First-principles data

Ir3Pt2Sn4Bi2 (P-3m1, no. 164) | DFT (r2SCAN) | unit cell volume: 238.3 Å³ | number of atoms in the cell: 11
Nb2RuNi (P4/mmm, no. 123) | DFT (LDA) | volume of the unit cell: 57.84 Å³ | number of atoms in the cell: 4